Simulation summary

[rigid-ion Morse (force field)] Sr2Zr3O8 [C2/m]: volume of the conventional unit cell = 413.5 Å³, number of atoms in the cell = 26
[r2SCAN+rVV10] O₁₃S₃Te₂ [#5]: conventional cell volume = 519.1 Å³, number of formula units Z = 2, volume per atom = 14.42 Å³
[GGA-PBEsol] AlGa₂InN₈Sc₄ [#8]: volume of the conventional unit cell = 339.2 Å³, number of formula units Z = 2
[r2SCAN+D3(BJ)-ATM] C₁₂H₁₂N₂Te₂ [#2]: unit-cell volume = 319.5 Å³, number of atoms in the cell = 28
[optB86b-vdW] Li₂O₆TeW [#14]: unit cell volume = 485.6 Å³, number of formula units Z = 4
[PBE+U] EuPt₂Se₃ [#92]: unit cell volume (Z = 4) = 643.0 Å³
[PET-OMat-S (machine-learned potential)] Fe₉TiVW [#160]: volume of the unit cell (hexagonal axes) = 413.8 Å³, number of formula units Z = 3
[MACE-MPA-0 (machine-learned potential)] GaScAlBN4 [Aem2]: conventional cell volume (Z = 4) = 326.6 Å³
[DFT-LDA] BaFe2Se4 [I4/m] (remark: not the ground state; doubtful): conventional cell volume (Z = 2) = 296.4 Å³, volume per atom = 21.17 Å³
[GGA-PBEsol] CuMo₂Ru [#99]: unit cell volume (Z = 1) = 55.84 Å³, volume per atom = 13.96 Å³
[SevenNet-l3i5 (machine-learned potential)] BaCrO₄Sr [#11]: cell volume V (14 atoms) = 247.5 Å³
[GGA-PBEsol] MnCoPt4Ni8 [P-1]: unit cell volume = 168.8 Å³, number of formula units Z = 1
[r2SCAN+rVV10] hexagonal boron nitride: cell volume (Z = 2) = 35.32 Å³
[DFT-LDA] CdMgMoO₈W [#3]: conventional cell volume (12 atoms) = 136.2 Å³
[GGA-PBEsol] Zr2RuPt3Si4 [P-4m2]: cell volume = 158.3 Å³, number of atoms in the cell = 10, volume per atom = 15.83 Å³
[GFN1-xTB (tight binding)] MoS₅Se₃W₃ [#156] (remark: doubtful: it relaxed to a cell whose proportions differ from the given one's by over 8%): volume of the conventional unit cell = 214.1 Å³, number of formula units Z = 1
[GFN1-xTB (tight binding)] Ge₂Si₅Sn₅ [#25]: cell volume = 317.5 Å³, number of formula units Z = 1
[MACE-MPA-0 (machine-learned potential)] C₄HfNbTa₂ [#160]: volume of the conventional unit cell (hexagonal axes) = 276.3 Å³, number of formula units Z = 3, volume per atom = 11.51 Å³
[GGA-PBEsol] Ag₂Al₅CoCu₂ [#8]: unit cell volume (Z = 2) = 293.5 Å³, volume per atom = 14.67 Å³
[HSE] Ca2Hf7O16 [R-3]: unit cell volume (hexagonal axes) = 915.0 Å³, number of atoms in the cell = 75, volume per atom = 12.20 Å³
[Stillinger-Weber (force field)] Cd₂HgSTe₂ [#44]: unit cell volume = 368.3 Å³, number of formula units Z = 2, volume per atom = 30.69 Å³
[PBE+D3(BJ)] BiSbSeTe₂ [#160]: cell volume V (hexagonal axes) = 460.2 Å³, number of formula units Z = 3, volume per atom = 30.68 Å³
[rev-vdW-DF2] ZrWS4 [P2/m]: unit cell volume = 116.9 Å³, number of atoms in the cell = 6
[r²SCAN] LaPt₃Sb [#107]: unit cell volume (10 atoms) = 210.1 Å³, volume per atom = 21.01 Å³
[DFT-LDA] CaMgGe [P63/mmc]: volume of the conventional unit cell = 134.1 Å³, number of atoms in the cell = 6
[r²SCAN] CsCl-type HfRu: unit cell volume (Z = 1) = 33.57 Å³, volume per atom = 16.78 Å³
[GGA-PBE] GaInN₂ [#156]: unit cell volume = 55.63 Å³, number of formula units Z = 1
[SG4] CGaOY [#166]: conventional cell volume (hexagonal axes) = 321.7 Å³, number of formula units Z = 6, volume per atom = 13.40 Å³
[MACE-MPA-0 (machine-learned potential)] silver indium selenide [#156]: unit cell volume = 117.2 Å³, number of formula units Z = 1
[r²SCAN] K3H2F [P-3m1]: unit cell volume = 126.3 Å³, number of atoms in the cell = 6, volume per atom = 21.04 Å³
[r²SCAN] K2Th2P3F [R3m]: volume of the unit cell (hexagonal axes, Z = 3) = 682.8 Å³
[WC] NiFe [P2/m]: unit cell volume = 87.04 Å³, number of formula units Z = 4, volume per atom = 10.88 Å³